Computed values

DFT (LDA) gives CuAu-ordered Ga₀.₅Al₀.₅As (P-4m2, No. 115) an energy per atom referenced to the R3m structure of 1.43 meV/atom.

r2SCAN+rVV10 predicts that orthorhombic N₂SnZn (Pna2₁, No. 33) (remark: doubtful: it includes the strain energy of another functional's geometry) has an energy per atom referenced to the R3m structure of -120.2 meV/atom.